Simulation summary

HSE06+BSE run on PdKCsH6 [F-43m] finished: energy of the lowest bright exciton = 3.599 eV, refractive index at 589 nm with excitons = 1.977
G0W0+BSE run on PtSrO3 [P6322], on the lattice of CaPtO3 finished: energy of the lowest bright exciton = 3.927 eV, refractive index at 589 nm with excitons = 2.224